Calculated properties

Na2 S3 Si1 in P21/c was studied in r2SCAN, where its hole effective mass along [10−1] equals 2.0 mₑ, its m_h* at 10° from [101] equals 3.6 mₑ and its effective mass of holes in the b direction equals 3.9 mₑ. Within r2SCAN, TlCaP3O9 in P-6c2 is found to have an in-plane (ab) hole effective mass of 2.0 mₑ and a hole effective mass along the c axis of 1.2 mₑ.